r2SCAN+rVV10 run on CaZrO3 (001)–Pd (111) interface (remark: this method failed a lab check: a work of adhesion's change between two substrates) finished: ideal work of separation = 1.35 J/m2, work of adhesion Wad (at most 2γ_metal) = 1.35 J/m2, contact angle = 107 degrees
r2SCAN run on tetragonal Fe4Ir2GaSi in P-4m2, tetragonal finished: ρλ figure of merit along the worst transport axis = 12.1 ×10⁻¹⁶ Ω m², spin polarization of the current = 57 %
r2SCAN run on monoclinic Zr2ON2 in C2, monoclinic finished: 4d-projected electron count per Zr site in the occupied bands = 1.9, mean energy of the filled zirconium 4d states measured from the valence band edge = -3.02 eV, 2p-projected electron count per O site in the occupied bands = 4.9, mean energy of the filled oxygen 2p states measured from the valence band edge = -3.69 eV, 2p-projected electron count per N site in the occupied bands = 4.2, mean energy of the filled nitrogen 2p states measured from the valence band edge = -1.90 eV
r2SCAN run on monoclinic Ca3ZnGa3 in C2/m, monoclinic finished: V/N = 23.9 A^3/atom
r2SCAN+rVV10 run on rhombohedral LiScIn2I6 in R3, rhombohedral finished: Vzz(Li) = 0.009 ×10²¹ V/m², asymmetry parameter η of the Li EFG tensor = 0.00, Li quadrupolar coupling constant CQ (absolute value) = 0.0085 MHz, highest Li NQR frequency = 0.0043 MHz, Vzz(Sc) = 0.25 ×10²¹ V/m², asymmetry parameter η of the Sc EFG tensor = 0.00
r2SCAN run on SrRh3Ge2 in Imma finished: Vzz(Sr) = 5.76 ×10²¹ V/m², asymmetry parameter η of the Sr EFG tensor = 0.12, Sr quadrupolar coupling constant CQ (absolute value) = 42.5 MHz, highest Sr NQR frequency = 7.07 MHz, Vzz(Ge) = -8.47 ×10²¹ V/m², asymmetry parameter η of the Ge EFG tensor = 0.61
r2SCAN run on tetragonal Zr2FePdSb2 in I-42d, tetragonal finished: largest squared electromechanical coupling factor for thickness-shear vibration = 2.4 %, largest effective e31 of a substrate-clamped film = 0.91 C/m2, largest piezoelectric energy harvesting (PEH) figure of merit = 3.1 GPa
r2SCAN run on hexagonal Zr2TiZn6 in P6/mmm, hexagonal finished: shear modulus G = 70.0 GPa, Young's modulus of elasticity = 174 GPa, Poisson's ratio σ = 0.24, crystal density = 7.02 g cm⁻³, incompressibility K = 110 GPa, universal anisotropy index A^U = 0.34